Simulation summary

crystal & space group & theory & result \\
\hline
intermetallic TiCo2Ir & P4/mmm, #123 & r2SCAN & Co–Co nearest-neighbor distance 2.58 Å; distance between the nearest titanium and iridium atoms 2.58 Å \\
intermetallic Nb2Rh2GaBi & I-42d, #122 & r2SCAN & distance between the nearest niobium and rhodium atoms 2.55 Å; distance between the nearest rhodium and gallium atoms 2.60 Å; distance between the nearest rhodium and bismuth atoms 2.70 Å \\
intermetallic ZnGa & Cmcm, #63 & r2SCAN & Ga–Ga nearest-neighbor distance 2.68 Å; Zn–Zn nearest-neighbor distance 2.68 Å \\
Fe2MgAsO4 & C2/c, #15 & r2SCAN+U & distance between the nearest iron and oxygen atoms 1.99 Å; distance between the nearest arsenic and oxygen atoms 2.09 Å; distance between the nearest magnesium and oxygen atoms 2.11 Å \\
intermetallic La2Pd3InGa4 & P-4m2, #115 & r2SCAN & distance between the nearest palladium and gallium atoms 2.48 Å; distance between the nearest indium and gallium atoms 2.69 Å; distance between the nearest lanthanum and gallium atoms 3.32 Å \\
intermetallic CrRu2Zn & P4/mmm, #123 & r2SCAN & distance between the nearest chromium and ruthenium atoms 2.54 Å; distance between the nearest ruthenium and zinc atoms 2.61 Å \\
Ca3PdGe3 (calcium palladium germanide) & Cmcm, #63 & r2SCAN & Ge–Ge nearest-neighbor distance 2.61 Å; distance between the nearest palladium and germanium atoms 2.61 Å; distance between the nearest calcium and germanium atoms 3.05 Å \\
La2CuPdO6 (lanthanum copper palladium oxide) & P21/c, #14 & r2SCAN+U & distance between the nearest copper and oxygen atoms 1.98 Å; distance between the nearest palladium and oxygen atoms 2.01 Å; distance between the nearest lanthanum and oxygen atoms 2.38 Å \\
intermetallic La2Ni3Sn5 & Ibam, #72 & r2SCAN & distance between the nearest nickel and tin atoms 2.51 Å; distance between the nearest lanthanum and tin atoms 3.17 Å \\
BiCa2At & R-3m, #166 & r2SCAN+rVV10 & distance between the nearest calcium and bismuth atoms 3.13 Å; distance between the nearest calcium and astatine atoms 3.52 Å \\
intermetallic La8RuIn2 & C2/m, #12 & r2SCAN & distance between the nearest lanthanum and ruthenium atoms 2.69 Å; La–La nearest-neighbor distance 3.11 Å; distance between the nearest lanthanum and indium atoms 3.41 Å \\
intermetallic Sr3Pt3Zn8 & Immm, #71 & r2SCAN & distance between the nearest platinum and zinc atoms 2.55 Å; Zn–Zn nearest-neighbor distance 2.55 Å; distance between the nearest strontium and platinum atoms 3.04 Å; distance between the nearest strontium and zinc atoms 3.21 Å \\
ScTiSnN & P63mc & r2SCAN & distance between the nearest titanium and nitrogen atoms 2.14 Å; distance between the nearest scandium and nitrogen atoms 2.20 Å; distance between the nearest titanium and tin atoms 2.94 Å \\
C8H3BrO4Zn & P21/c, #14 & r2SCAN+rVV10 & distance between the nearest hydrogen and carbon atoms 1.08 Å; distance between the nearest carbon and oxygen atoms 1.26 Å; C–C nearest-neighbor distance 1.38 Å; distance between the nearest carbon and bromine atoms 1.89 Å; distance between the nearest zinc and oxygen atoms 1.91 Å \\
C16H8Br2O4 & C2/c & r2SCAN+rVV10 & distance between the nearest carbon and hydrogen atoms 1.08 Å; C–C nearest-neighbor distance 1.36 Å; distance between the nearest carbon and oxygen atoms 1.36 Å; distance between the nearest carbon and bromine atoms 1.87 Å \\
Y6Si2BiSe3 & C2/m & r2SCAN+rVV10 & distance between the nearest yttrium and silicon atoms 2.83 Å; distance between the nearest yttrium and selenium atoms 2.89 Å; distance between the nearest yttrium and bismuth atoms 3.01 Å \\